First-principles data

crystal	symmetry	theory	result
C18H16Cl2N4Pd	P-1, No. 2	r²SCAN+rVV10	conduction-band density-of-states effective mass 14 m0; effective density of states at the conduction band edge at room temperature 1.3e+21 cm^-3; energy separation to the next conduction band 0.90 eV; effective mass of a hole (m*h) 12 m0; mh* (DOS) 13 m0; 300 K effective density of valence-band states NV 1.2e+21 cm^-3
AlSb2Te2BrCl4	C2/c	r²SCAN+rVV10	mh* (∥ b) 0.48 m0; hole effective mass along c 0.71 m0; hole effective mass along a* 25 m0
TaVRh2	P4/mmm, No. 123	r2SCAN	nearest-neighbour Ta–Rh distance 2.72 Å; nearest-neighbour V–Rh distance 2.72 Å
HgCdTe2(100) [zincblende (110)]/Sc2Te3(001)	-	r²SCAN+rVV10 with HSE06 band edges	Ev(film) - Ev(substrate) -0.641 eV; Ec(film) - Ec(substrate) -0.537 eV